When CdSe in R3m is calculated with r2SCAN and r2SCAN+rVV10 (remark: signs depend on the cell's orientation), the ionic part of the EO coefficient r33 is -0.97 pm/V, the ionic part of the EO coefficient r13 is 0.45 pm/V, the ionic part of the EO coefficient r51 is 0.43 pm/V and the ionic part of the EO coefficient r22 is -0.20 pm/V. When CrRh₃ in #194 is calculated with r²SCAN, the Cr 3d PDOS at EF (states/eV/Cr atom) is 1.11 and the Rh 4d PDOS at EF (states/eV/Rh atom) is 0.92. When CsMgCo2Br8 in P-1 is calculated with r2SCAN+U+rVV10, the E_form is -1.04 eV atom⁻¹. We ran HSE on Ba₆Zn₂CdIn₃ in #71 and found that its E_form is -0.33 eV atom⁻¹. When ZrTiTe4 in P2/m is calculated with r2SCAN+rVV10, the second-order elastic constant C44 is 15.5 GPa, the second-order elastic constant C55 is 15.2 GPa, the second-order elastic constant C66 is 29.4 GPa, the second-order elastic constant C15 is 5.2 GPa, the second-order elastic constant C25 is -5.0 GPa and the second-order elastic constant C35 is -0.1 GPa. We ran r2SCAN+rVV10 on C₁₆H₁₃F₆N₅O in #1 and found that its nearest-neighbour H–N distance is 1.02 Å, its nearest-neighbour C–H distance is 1.08 Å, its nearest-neighbour C–O distance is 1.23 Å, its nearest-neighbour C–N distance is 1.31 Å, its nearest-neighbour C–F distance is 1.33 Å and its distance between nearest carbon atoms is 1.38 Å. When the Mg₂Cd₂TeSe₃ (001) surface in #5 (a half layer of Te termination above Cd, from the bulk band edges) is calculated with r2SCAN+rVV10, the surface electron affinity (EA) is 4.73 eV. We ran r²SCAN on CaAu₁₀Zn₂ in #69 and found that its Ca 3d PDOS at EF (states/eV/Ca atom) is 0.25, its Au 5d PDOS at EF (states/eV/Au atom) is 0.072 and its Zn 3d PDOS at EF (states/eV/Zn atom) is 0.008.